Ta2PtAl5 (P4/mmm)
functional: PET-OMAD-S (machine-learned potential)
remark: without LO-TO splitting
highest zone-center phonon: 336 cm⁻¹

Cu3Au-type Pt3Pb
functional: PET-OMAD-S (machine-learned potential)
remark: without LO-TO splitting
highest zone-center phonon: 155 cm⁻¹